DFT results

compound; symmetry; functional; result
Al3Pt2Ir6Sc7CsTe2; Pmmm; r2SCAN meta-GGA; conventional cell volume (21 atoms) 422.7 Å³
SnInCuS4 thiospinel; Imma; r2SCAN meta-GGA; unit cell volume (28 atoms) 582.7 Å³
Fe3Li3Te2O12; P1; r2SCAN meta-GGA; cell volume (20 atoms) 209.0 Å³
Bi3Y4As; Cmmm; r2SCAN+rVV10; unit cell volume (16 atoms) 470.4 Å³
SnAuLi; P63/mmc; DFT (PBE); "unit cell volume 119.7 Å³; number of atoms in the cell 6; volume per atom 19.95 Å³"
WCuSr2O6; I4/mmm; r2SCAN+U; conventional cell volume (Z = 2) 250.2 Å³
Pb5SiC2; R3m; r2SCAN meta-GGA; unit-cell volume (hexagonal axes, Z = 3) 616.7 Å³
AlGa2As2P; I-4m2; PET-MAD-S 1.6 (machine-learned potential); "volume of the unit cell 263.6 Å³; number of formula units Z 2"
In3Rh; Pm-3m; PET-OMAD-S (machine-learned potential); unit-cell volume (4 atoms) 77.07 Å³
Nb6TaTi; Amm2; SevenNet-0 (machine-learned potential); "unit cell volume 290.2 Å³; number of atoms in the cell 16; volume per atom 18.14 Å³"
Y3Si6N11; P4bm; r2SCAN+rVV10; "unit cell volume 472.0 Å³; number of atoms in the cell 40"
PtTmSb; F-43m; DFT (PBEsol); "cell volume 277.4 Å³; number of formula units Z 4"